## ScCo6Si4 (space group P-6m2)
r²SCAN results
resistivity times mean free path along worst axis: 26.2 ×10⁻¹⁶ Ω m²
spin polarisation of current: 17 %